Simulation summary

compound; symmetry; case; method; remark; result
amorphous Si57Ba25Al12B6 oxynitride with 57% N; -; -; r2SCAN+rVV10; a learned potential made the glass; "average Al Born effective charge Z* 2.61 e; average B Born effective charge Z* 1.75 e; average Ba Born effective charge Z* 2.69 e; average N Born effective charge Z* -2.28 e; average O Born effective charge Z* -1.99 e; average Si Born effective charge Z* 3.01 e"
Cr2V; P2_1/m; constrained to the VMo2 lattice; GGA-PBEsol; -; D(E) averaged from about 0.2 eV below to about 0.2 eV above EF 0.893 states/eV per atom
Ag3CuF6; R-3; -; r2SCAN meta-GGA; -; calculated smallest direct gap 0.70 eV
monoclinic HfO2; P21/c; Y on Hf's site next to interstitial F; HSE06 hybrid DFT; "Y_Hf–F_i can rearrange into a lower defect; F_i can rearrange into a lower defect"; "binding energy Eb (Fermi energy at mid-gap, > 0 is attractive) 0.24 eV; binding energy Eb (Fermi energy at the conduction band edge, > 0 is attractive) 0.24 eV"
F3La3SSe2; R32; constrained to the Y3Se2SF3 lattice; GGA-PBEsol; -; lowest optical phonon frequency at Γ (imaginary shown as negative) 95.59 cm-1
Ru4Ti5Zr; P4/mmm; -; r2SCAN meta-GGA; -; DOS at the Fermi level 0.41 per eV per atom
BaBeTe2; C2/c; -; r2SCAN meta-GGA; -; atomic volume 32.0 A^3/atom
Ag3PSe4; Pmn2_1; (001)-plane biaxial strain: -1.5%; r2SCAN meta-GGA; -; "mh* (harmonic average over directions) 0.984 m_0; elastic strain energy 2.759 meV atom⁻¹; mean in-plane stress (negative in compression) -1.171 GPa"
AgHf2; I4/mmm; dilute Si impurity; r2SCAN meta-GGA; "it replaces Ag; with a chemical potential of -0.32 eV for the replaced atom"; solution energy relative to the elemental solute -0.89 eV
Nb3PtTa4; P4/mmm; -; r2SCAN meta-GGA; -; atomic volume 17.5 A^3/atom
CrH8Mg3; P2_12_12_1; -; r2SCAN meta-GGA; -; VB1–VB2 splitting 0.00 eV
chalcopyrite CuInS2; I-42d; -; r2SCAN+rVV10; -; surface energy of the most stable (001) termination 0.871 J/m^2